Simulation summary

r²SCAN run on Rb5Au2Te [I4/mcm] finished: absorption cross section per unit volume of a small sphere in water from 400 to 700 nm = 11 μm²/μm³, absorption cross section per unit volume of a small sphere in water from 700 to 1350 nm = 6.5 μm²/μm³
r²SCAN run on Sr4PtAg3 [Pmm2] finished: absorption cross section per unit volume of a small sphere in water from 400 to 700 nm = 33 μm²/μm³, absorption cross section per unit volume of a small sphere in water from 700 to 1350 nm = 9.2 μm²/μm³